compound	space group	theory	real part of the dielectric constant at a wavelength of 633 nm	imaginary relative permittivity (2nk) at 633 nm
CoPt3	P4/mmm	r2SCAN	-16	24
tetragonal CaPdCuAs2	I-4m2	r2SCAN	-4.3	14
orthorhombic Y12Ni5Sn	Immm	r2SCAN	0.15	17
orthorhombic Ho3Rh3Ga8	Immm	r2SCAN	2.5	22